Simulation summary

compound & space group & functional & result \\
\hline
Ni₂Ga & No. 194 & revPBE & conventional cell volume (Z = 2) 73.00 Å³ \\
Zn₃InGaSe₆ & No. 146 & SevenNet-0 (machine-learned potential) & unit-cell volume (hexagonal axes) 848.8 Å³; number of formula units Z 3; volume per atom 25.72 Å³ \\
Ba₂MnTeO₆ & No. 225 & PET-OMat-S (machine-learned potential) & volume of the unit cell 579.8 Å³; number of atoms in the cell 40 \\
rock-salt CdTe & Fm-3m & DFT-PBE & volume of the unit cell 230.4 Å³; number of atoms in the cell 8 \\
LiZrRhPb & No. 216 & revTPSS & cell volume V 273.6 Å³; number of atoms in the cell 16; volume per atom 17.10 Å³ \\
AlB₅N₆ & No. 189 & PET-OMAD-S+D3(BJ) (machine-learned potential) & unit cell volume (12 atoms) 110.8 Å³; volume per atom 9.230 Å³ \\
Na₄TaN₃ & No. 73 & DFT-r2SCAN & unit cell volume (64 atoms) 937.6 Å³ \\
Co₃Ga₂B₂ & No. 65 & HSEsol & volume of the conventional unit cell 131.6 Å³; number of formula units Z 2; volume per atom 9.396 Å³ \\
bismuth copper selenium oxide & No. 129 & rev-vdW-DF2 & volume of the conventional unit cell 139.6 Å³; number of formula units Z 2 \\
MoAlN2 & P3m1 & DFT-PBEsol & cell volume 44.39 Å³; number of formula units Z 1 \\
TiSn₂S₄Se₂ & No. 156 & PET-MAD-S 1.6+D3(BJ) (machine-learned potential) & unit cell volume 203.5 Å³; number of atoms in the cell 9; volume per atom 22.61 Å³ \\
V₄O₅F₇ & No. 1 & r²SCAN+U & unit cell volume 197.1 Å³; number of formula units Z 1 \\